Computed values

r²SCAN predicts that BaYPt (P4/nmm) has a spectral position of the reflectivity minimum of 410 nm and a reflectance at the dip minimum of 33 %.
r²SCAN gives hexagonal CaAlGe (calcium aluminum germanide) (P63/mmc, no. 194) a spectral position of the reflectivity minimum of 410 nm and a reflectance at the dip minimum of 46 %.
r²SCAN gives orthorhombic Y3ScCSb2 (Immm, no. 71) a spectral position of the reflectivity minimum of 640 nm and a reflectance at the dip minimum of 29 %.
r2SCAN+rVV10 predicts that rhombohedral Ba-Rh compound BaRh (R-3m, no. 166) has a spectral position of the reflectivity minimum of 600 nm and a reflectance at the dip minimum of 41 %.
r²SCAN gives tetragonal Mo-Rh-Pt compound MoRh6Pt (P4/mmm, no. 123) a spectral position of the reflectivity minimum of 410 nm and a reflectance at the dip minimum of 72 %.
r²SCAN gives tetragonal ZrSiS (P4/nmm, no. 129) a spectral position of the reflectivity minimum of 390 nm and a reflectance at the dip minimum of 38 %.
r²SCAN predicts that monoclinic ordered Li3Mg1.5Zn0.5 (P21/m, no. 11) has a spectral position of the reflectivity minimum of 650 nm and a reflectance at the dip minimum of 69 %.
r²SCAN gives tetragonal ordered Zr3In0.5Al0.5 (P4/mmm, no. 123) a spectral position of the reflectivity minimum of 640 nm and a reflectance at the dip minimum of 54 %.
r²SCAN gives orthorhombic Ni-Au-Al compound Ni5AuAl6 (Cmmm, no. 65) a spectral position of the reflectivity minimum of 670 nm and a reflectance at the dip minimum of 33 %.
r²SCAN gives Heusler Fe2MnSi a spectral position of the reflectivity minimum of 690 nm and a reflectance at the dip minimum of 48 %.
r²SCAN gives tetragonal V-Ir-Zn compound VIr2Zn (P4/mmm, no. 123) a spectral position of the reflectivity minimum of 490 nm and a reflectance at the dip minimum of 54 %.
r²SCAN gives cubic Nb-Fe-Cu compound NbFe4Cu (F-43m, no. 216) a spectral position of the reflectivity minimum of 450 nm and a reflectance at the dip minimum of 51 %.
r²SCAN gives monoclinic Li2PaCoH8 (lithium protactinium cobalt hydride) (P2/m, no. 10) a spectral position of the reflectivity minimum of 620 nm and a reflectance at the dip minimum of 11 %.
r²SCAN gives tetragonal Sr-Mg-Ga-Sn compound Sr2Mg4GaSn3 (P-4m2, no. 115) a spectral position of the reflectivity minimum of 650 nm and a reflectance at the dip minimum of 39 %.
r2SCAN+rVV10 gives rhombohedral La8Ge3PTe4 (R-3m, no. 166) a spectral position of the reflectivity minimum of 620 nm and a reflectance at the dip minimum of 29 %.
r2SCAN+rVV10 predicts that monoclinic AuGeTe (P21/c, no. 14) has a spectral position of the reflectivity minimum of 670 nm and a reflectance at the dip minimum of 51 %.